Simulation summary

Within r²SCAN+rVV10 with HSE06 band edges, Hᵢ in Cd₃ZnTe₄ (I4̄2m) (under the most favorable growth conditions for the defect) is found to have a defect formation energy with EF halfway between the VBM and CBM of 1.97 eV.
Within r²SCAN with HSE06 band edges, Sb_Sn in Cu₂HgSnSe₃S (Cm) (under the most favorable growth conditions for the defect) (remark: further charges may be stable) is found to have a defect formation energy with EF halfway between the VBM and CBM of 0.47 eV.
Hᵢ in Cd₂Sn₂AsP₃ (C2) (under the most favorable growth conditions for the defect) was studied in r²SCAN+rVV10 with HSE06 band edges, where its defect formation energy with EF halfway between the VBM and CBM equals 1.17 eV.
Si_Al in Cu₂GaAlSe₂S₂ (C2) (under the most favorable growth conditions for the defect) was studied in r²SCAN with HSE06 band edges (remark: further charges may be stable), where its defect formation energy with EF halfway between the VBM and CBM equals 0.60 eV.
V_Nb in LaMg₂NbN₄ (Pmn2₁) (under the most favorable growth conditions for the defect) was studied in r²SCAN with HSE06 band edges (remark: further charges may be stable), where its defect formation energy with EF halfway between the VBM and CBM equals 5.65 eV.
C_N in La₃BO₃N₂ (Pnma) (Wyckoff 4c, x = 0.24, y = 0.25, z = 0.3, in the chemical potential limit that most favors the defect) was studied in r²SCAN with HSE06 band edges, where its defect formation energy with EF halfway between the VBM and CBM equals 1.67 eV.
V_Tb in Tb₃CuSiSe₇ (P6₃) (under the most favorable growth conditions for the defect) was studied in r²SCAN with HSE06 band edges (remark: further charges may be stable), where its defect formation energy with EF halfway between the VBM and CBM equals 0.61 eV.
Within r²SCAN with HSE06 band edges, Ru_Si in 3C-SiC (under the most favorable growth conditions for the defect) is found to have a defect formation energy with EF halfway between the VBM and CBM of 4.19 eV.
Within r²SCAN with HSE06 band edges, N_O in Tm₃B₅O₁₂ (Pmna) (4g site at (0.25, 0.34, 0.25), under growth conditions most favorable to the defect) (remark: further charges may be stable) is found to have a defect formation energy with EF halfway between the VBM and CBM of 1.44 eV.
Se_Te in AgCuGa₂Te₂Se₂ (C2) (under the most favorable growth conditions for the defect) was studied in r²SCAN+rVV10 with HSE06 band edges, where its defect formation energy with EF halfway between the VBM and CBM equals 0.00 eV.
Within r²SCAN with HSE06 band edges, Al_Ti in HfTiO₄ (I4₁/a) (under the most favorable growth conditions for the defect) is found to have a defect formation energy with EF halfway between the VBM and CBM of -0.17 eV.
Zr_Y in Y₃ScO₆ (Ia3̄) (under the most favorable growth conditions for the defect) was studied in r²SCAN with HSE06 band edges, where its defect formation energy with EF halfway between the VBM and CBM equals -1.68 eV.
V_Te in MgBe₂Te₃ (Cc) (Wyckoff position 4a at (0.36, 0.23, 0.63), chemical potentials most favourable to the defect) was studied in r²SCAN+rVV10 with HSE06 band edges (remark: further charges may be stable), where its defect formation energy with EF halfway between the VBM and CBM equals 3.31 eV.
Within r²SCAN with HSE06 band edges, Hᵢ in CaSnO₃ (R3̄) (under the most favorable growth conditions for the defect) (remark: further charges may be stable) is found to have a defect formation energy with EF halfway between the VBM and CBM of 0.23 eV.
Within r²SCAN with HSE06 band edges, Zr_Y in M-YTaO₄ (under the most favorable growth conditions for the defect) is found to have a defect formation energy with EF halfway between the VBM and CBM of -1.00 eV.
V_C in DyAl₃C₃ (P6₃/mmc) (defect at 4f (1/3, 2/3, 0.09), optimal synthesis conditions for its formation) was studied in r²SCAN with HSE06 band edges (remark: further charges may be stable; By its imaginary polar vibration the perfect crystal would distort at 0 K, and these numbers are for the undistorted form), where its defect formation energy with EF halfway between the VBM and CBM equals 0.18 eV.